First-principles data

Q: What does r²SCAN with HSE06 band edges give for Se on Zn's site in MgZn7Se8 (space group F-43m) (site 4b at 0.5 0.5 0.5)?
A: The luminescence band width at 300 K for capture of an electron by the defect with charge +1 is 0.35 eV.